monoclinic Sc$_3$S$_4$ in C2/m, No. 12 by PET-OMat-S (machine-learned potential) => unit-cell volume (14 atoms) 283.6 Å³